r2SCAN+rVV10 run on Bi2ZnCaSr (space group Cmc21) finished: phonon entropy at 50 K = 42.5 J/(mol K), phonon entropy at 100 K = 101.0 J/(mol K), phonon entropy at 200 K = 178.0 J/(mol K), phonon entropy at 298 K = 225.5 J/(mol K), phonon entropy at 600 K = 311.5 J/(mol K), phonon entropy at 1000 K = 375.0 J/(mol K)
r2SCAN meta-GGA run on Ga10NiPr3 (space group Pmmm) finished: distance to the convex hull = 0.0 meV/atom, density of states at the Fermi level = 0.25 per eV per atom, γ_bare = 8.3 mJ/(mol K²), crystallographic density D_x = 7.05 g/cm³